Calculated properties

r²SCAN+rVV10 gives LaYSbTe (space group R3m, No. 160) a resistivity times mean free path along worst axis of 22.1 ×10⁻¹⁶ Ω m².
r²SCAN+rVV10 and r²SCAN gives Ag2MgSiTe4 (space group I-42m, No. 121) a strongest Raman line of 150 cm-1, a strongest Raman line percent of area of 62, a strongest Raman line efficiency of 8900 ×10⁻⁹ per cm per sr, a total Raman efficiency of 14000 ×10⁻⁹ per cm per sr and a mean electronic permittivity of 7.99.
r²SCAN+rVV10 predicts that PbUF7 (space group P-1, No. 2) has an energy above hull of 0.0 meV/atom, a cohesive energy of 5.13 eV/atom, a density of 7.38 g/cm³ and a formation energy with spin-orbit coupling of -3.405 eV/atom.
r²SCAN+rVV10 predicts that C18H20MnN4O6S2 (space group P-1, No. 2) has a bulk over shear modulus of 2.69, a longitudinal sound speed of 4.52 km/s, a transverse sound speed of 2.25 km/s, a mean sound speed of 2.53 km/s, a Debye temperature of 350 K and a minimum lattice thermal conductivity of 1.1 W/(m K).
r²SCAN+rVV10 gives K2MgCl4 (space group I4/mmm, No. 139) an energy above hull of 14 meV/atom, a cohesive energy of 3.55 eV/atom and a density of 2.18 g/cm³.
DFT-PBEsol gives CrIr4 (space group I4/m, No. 87) a density of 20.14 g/cm³, a mean distance to the nearest neighbour of 2.638 Å, a lattice constant a of 5.989 Å, a lattice constant c of 3.774 Å and a mean distance from the Ir site to its 12 nearest neighbours of 2.679 Å.
WC gives NaGaSTe (space group Cc, No. 9) a volume of 27.5 Å³/atom.
DFT-HSE06 gives Rb2Li2SiO4 (space group P-1, No. 2) a calculated least direct gap of 5.82 eV.